Computed values

CrPt in P4/mmm was studied in DFT-LDA (remark: doubtful), where its cell volume equals 25.72 Å³, its number of atoms in the cell equals 2 and its volume per atom equals 12.86 Å³.

Within PET-OMat-S (machine-learned potential), Hf2FeRh in P4/mmm is found to have a cell volume (Z = 1) of 65.95 Å³ and a volume per atom of 16.49 Å³.

Within PBE+U, HgNi2P2O8 in Fddd is found to have a cell volume (Z = 8) of 1286 Å³.

Within rev-vdW-DF2, SnMgS2 in P4mm is found to have a cell volume of 98.53 Å³ and a number of atoms in the cell of 4.

Within DFT (PBEsol), Sc4Au2AgGa in R-3m is found to have a cell volume (hexagonal axes, 24 atoms) of 453.2 Å³.

Tl3Mn2PuSe6 in C2/m was studied in r2SCAN+rVV10, where its cell volume equals 613.2 Å³ and its number of atoms in the cell equals 24.

ZnBiBr in Cmcm was studied in rVV10, where its cell volume equals 388.0 Å³ and its number of formula units Z equals 4.

PbHgO3 in R3c was studied in r2SCAN meta-GGA, where its cell volume (hexagonal axes) equals 422.7 Å³ and its number of formula units Z equals 6.

SrMgHfPt2 in I-4m2 was studied in PET-OMAD-S (machine-learned potential), where its cell volume (Z = 2) equals 219.3 Å³.

La4NiN4 in I4/mmm was studied in DFT (PBEsol), where its cell volume equals 310.1 Å³ and its number of atoms in the cell equals 18.

Within B3LYP, cubic ScF3 is found to have a cell volume of 66.64 Å³ and a number of formula units Z of 1.

LiBeAs in P6_3/mmc was studied in PET-MAD-S 1.6 (machine-learned potential), where its cell volume equals 94.57 Å³ and its number of formula units Z equals 2.

GaGe2P in I-42d was studied in N12, where its cell volume (16 atoms) equals 344.4 Å³.

Cu3TiS4 in P-43m was studied in r2SCAN meta-GGA, where its cell volume (8 atoms) equals 161.4 Å³.

TaPt2S3Se3 in P3m1 was studied in r2SCAN+D3(BJ), where its cell volume equals 185.1 Å³, its number of formula units Z equals 1 and its volume per atom equals 20.56 Å³.

Within r2SCANh, BaTi(CN2)F4 in C2/m is found to have a cell volume (18 atoms) of 256.3 Å³ and a volume per atom of 14.24 Å³.

Cu2Mg11S12 in P-3m1 was studied in r2SCAN meta-GGA, where its cell volume (Z = 1) equals 434.5 Å³.

Within r2SCAN meta-GGA, C11b Zr2Cu is found to have a cell volume (6 atoms) of 115.9 Å³.

Ir2Pd in P-3m1 was studied in r2SCAN meta-GGA, where its cell volume (3 atoms) equals 43.17 Å³.

RbAlS2 in Ama2 was studied in DFT (PBEsol), where its cell volume equals 495.9 Å³ and its number of formula units Z equals 4.

Within RPBE, Al3PAsSb in P3m1 is found to have a cell volume (6 atoms) of 151.7 Å³.

Within EAM (force field), Co3Ni in P4/mmm is found to have a cell volume (4 atoms) of 44.39 Å³.

Within DFT-LDA, Sn2STe in P4/mmm is found to have a cell volume of 108.4 Å³, a number of formula units Z of 1 and a volume per atom of 27.10 Å³.

anatase (TiO2) was studied in SOGGA, where its cell volume (Z = 4) equals 135.5 Å³ and its volume per atom equals 11.29 Å³.

Within BEEF-vdW, PbSi5Ge6 in P3m1 is found to have a cell volume of 284.7 Å³ and a number of formula units Z of 1.

Within r2SCAN meta-GGA, Er2Cu(SO4)2(TeO3)2 in P-1 is found to have a cell volume (Z = 1) of 274.9 Å³ and a volume per atom of 13.09 Å³.

RuNiAl2 in P4/mmm was studied in PET-OMat-S (machine-learned potential), where its cell volume equals 51.46 Å³ and its number of formula units Z equals 1.

Within r2SCAN meta-GGA, PbHfO3 in Pnma is found to have a cell volume of 299.6 Å³ and a number of atoms in the cell of 20.

Within BLYP, NaMgSbCl6 in P312 is found to have a cell volume (Z = 1) of 246.5 Å³ and a volume per atom of 27.39 Å³.

Within DFT (PBEsol), Y2Pd6Si in R-3m is found to have a cell volume (hexagonal axes, 27 atoms) of 461.2 Å³.

CsLiSO4 in Pnma was studied in HSE06+D3, where its cell volume (Z = 4) equals 436.5 Å³.

Within SevenNet-0 (machine-learned potential), alpha-cristobalite SiO2 in P41212 is found to have a cell volume (Z = 4) of 184.3 Å³.